{"formula": "Na2BaSrBi2", "sg": "P-4m2", "xc": "PBEsol+D3", "unit cell volume [Å³]": 233.9, "number of formula units Z": 1}
{"formula": "cubic Hf2CuPd intermetallic", "sg": "Fm-3m", "xc": "r²SCAN", "unit cell volume (16 atoms) [Å³]": 279.8}
{"formula": "Pd5Pb2Ge", "sg": "Pbam", "xc": "r²SCAN", "unit cell volume (Z = 2) [Å³]": 282.7, "volume per atom [Å³]": 17.67}
{"formula": "monoclinic Cr5CsSe2Te6", "sg": "C2/m", "xc": "GGA-PBE", "unit cell volume (28 atoms) [Å³]": 742.6}
{"formula": "monoclinic hafnium tin sulfide (HfSnS4)", "sg": "P2/m", "xc": "LDA", "unit cell volume [Å³]": 127.8, "number of formula units Z": 1}
{"formula": "hexagonal Ac3Pt5 intermetallic", "sg": "P-62m", "xc": "r²SCAN", "unit cell volume [Å³]": 193.7, "number of atoms in the cell": 8, "volume per atom [Å³]": 24.21}
{"formula": "AuGaSe2", "sg": "P42/m", "xc": "r2SCAN+D3(BJ)+SOC", "unit cell volume (Z = 2) [Å³]": 228.0}
{"formula": "rhombohedral barium tantalum niobium oxide (Ba3TaNbO8)", "sg": "R3m", "xc": "GGA-PBEsol", "unit cell volume (hexagonal axes) [Å³]": 664.0, "number of atoms in the cell": 39}
{"formula": "tetragonal hafnium telluride (Hf5Te4)", "sg": "I4/m", "xc": "GGA-PBEsol", "unit cell volume (18 atoms) [Å³]": 419.9}
{"formula": "orthorhombic tungsten osmium boride (WOsB)", "sg": "Pnma", "xc": "GGA-PBE", "unit cell volume (Z = 4) [Å³]": 144.5}
{"formula": "CdCl2-type Cl2Ni", "xc": "r2SCAN+U+rVV10", "unit cell volume (hexagonal axes) [Å³]": 179.4, "number of atoms in the cell": 9}
{"formula": "AgPb2Nb3O10", "sg": "Imm2", "xc": "r²SCAN", "unit cell volume (Z = 8) [Å³]": 1795, "volume per atom [Å³]": 14.02}
{"formula": "cubic CrIr2Sn intermetallic", "sg": "Fm-3m", "xc": "GGA-PBEsol", "unit cell volume (Z = 4) [Å³]": 244.1, "volume per atom [Å³]": 15.26}
{"formula": "trigonal TaNb2MoCo8 intermetallic", "sg": "P3m1", "xc": "MACE-MPA-0 (machine-learned potential)", "unit cell volume [Å³]": 151.9, "number of formula units Z": 1}
{"formula": "rhombohedral CoIr3S4Sb4", "sg": "R3", "xc": "BLYP+U", "unit cell volume (hexagonal axes) [Å³]": 717.1, "number of atoms in the cell": 36}
{"formula": "monoclinic Sc3Se2Te2", "sg": "C2/m", "xc": "r2SCAN+rVV10", "unit cell volume [Å³]": 350.6, "number of formula units Z": 2}
{"formula": "monoclinic tantalum nitride (Ta3N4)", "sg": "C2/c", "xc": "r²SCAN", "unit cell volume [Å³]": 1154, "number of formula units Z": 16}
{"formula": "orthorhombic lithium bismuth oxide (LiBiO2)", "sg": "Fdd2", "xc": "optB86b-vdW", "unit cell volume [Å³]": 434.6, "number of atoms in the cell": 32}
{"formula": "rhombohedral Br12CrCs4Si", "sg": "R-3m", "xc": "GGA-PBEsol", "unit cell volume (hexagonal axes, 54 atoms) [Å³]": 1762}
{"formula": "SnPt2SeS2", "sg": "C2/m", "xc": "GGA-PBEsol", "unit cell volume (Z = 4) [Å³]": 478.9}
{"formula": "monoclinic AsS2Sc3", "sg": "C2/m", "xc": "r²SCAN", "unit cell volume [Å³]": 223.8, "number of atoms in the cell": 12}
{"formula": "KLiBeF4", "sg": "P31c", "xc": "r²SCAN", "unit cell volume (14 atoms) [Å³]": 187.5}
{"formula": "orthorhombic O4TeTh", "sg": "Pbcn", "xc": "r2SCAN+D4", "unit cell volume [Å³]": 664.8, "number of formula units Z": 8, "volume per atom [Å³]": 13.85}
{"formula": "CaOCl", "sg": "C2/m", "xc": "r2SCAN+D3(BJ)", "unit cell volume [Å³]": 231.1, "number of formula units Z": 4}
{"formula": "L10 FePt", "xc": "MACE-MPA-0 (machine-learned potential)", "remark": "not the ground state", "unit cell volume [Å³]": 28.16, "number of atoms in the cell": 2, "volume per atom [Å³]": 14.08}
{"formula": "KNaCuP", "sg": "P21/m", "xc": "r²SCAN", "unit cell volume [Å³]": 181.3, "number of atoms in the cell": 8, "volume per atom [Å³]": 22.66}
{"formula": "Sn3GeSi2N8", "sg": "Pm", "xc": "GGA-PBE", "unit cell volume [Å³]": 196.2, "number of formula units Z": 1}
{"formula": "orthorhombic RuRh5 intermetallic", "sg": "Cmmm", "xc": "r²SCAN", "unit cell volume [Å³]": 164.2, "number of atoms in the cell": 12}
{"formula": "tetragonal Be3Cd4P16Sn8Ti", "sg": "I-4", "xc": "r²SCAN", "unit cell volume [Å³]": 1483, "number of atoms in the cell": 64}
{"formula": "tetragonal ordered Hg2Se0.5S0.5Po", "sg": "I-4", "xc": "GGA-PBEsol", "unit cell volume [Å³]": 511.7, "number of atoms in the cell": 16}
{"formula": "Ba2Cu2PAs", "sg": "Amm2", "xc": "GGA-PBEsol", "unit cell volume (12 atoms) [Å³]": 283.0}
{"formula": "rhombohedral Pt2NiTi3 intermetallic", "sg": "R3m", "xc": "r2SCAN+rVV10", "unit cell volume (hexagonal axes) [Å³]": 316.0, "number of atoms in the cell": 18}